Simulation summary

With r²SCAN+rVV10, we obtain for triclinic C₉H₁₀Br₃NO in P1̄, no. 2 a valence-band hole effective mass at an angle of 13° to c of 5.3 m₀, a hole effective mass at 13 degrees from the direction perpendicular to the bc plane of 10 m₀ and a m_h* (26° from b) of 18 m₀.